Calculated properties

With r2SCAN with HSE06 band edges, we obtain for a N atom occupying a S lattice site (NS) in NaKS (Pnma) a (2+/+) CTL above the VBM of 0.89 eV, a (2+/+) CTL below the CBM of 2.73 eV, a (+/0) CTL above the VBM of 1.16 eV, a (+/0) CTL below the CBM of 2.46 eV, a (0/−) CTL above the VBM of 2.86 eV and a (0/−) CTL below the CBM of 0.76 eV. Calculations on AuAgO2 (C2/m) with r2SCAN+rVV10 yield a quadrupole asymmetry parameter for silver of 0.95. With r2SCAN, we obtain for PtY4Ge8 (Pmm2) a ρ × λ (worst axis) of 62.6 ×10⁻¹⁶ Ω m². With PET-MAD-S 1.6 (machine-learned potential), we obtain for PbSn5C4Ge2 (P1) a G_H of 49.86 GPa, a modulus of elasticity (Hill average) of 125.8 GPa, an ω_max(Γ) of the simulation cell of 575.1 cm⁻¹, a ΔE_mix vs. Imm2 Pb3C2Ge and Imm2 Sn3C2Ge of 5.565 meV/atom, a Poisson's ratio ν_H in the Hill approximation of 0.261 and an isotropic aggregate V_P of 4.736 km/s. With r2SCAN with HSE06 band edges, we obtain for a Li atom occupying a Mg lattice site (LiMg) in Zn2MgSe3 (Cc) (in the growth that favours it most) (remark: further charges may be stable) a defect formation enthalpy with the Fermi energy at midgap of 0.04 eV. With r2SCAN, we obtain for Zn2NbTi3 (P4/mmm) a V/N of 16.3 Å^3/atom. With r2SCAN, we obtain for NiHfAs2 (P4/nmm) a ΔE_f of -0.69 eV atom⁻¹. With r2SCAN, we obtain for PtRuTi2 (P4/mmm) a 3d orbital population per Ti atom (occupied states) of 2.8, an occupied Ti 3d band centre relative to E_F of -2.85 eV, a 4d orbital population per Ru atom (occupied states) of 7.4, an occupied Ru 4d band centre relative to E_F of -3.29 eV, a 5d orbital population per Pt atom (occupied states) of 8.9 and an occupied Pt 5d band centre relative to E_F of -4.52 eV.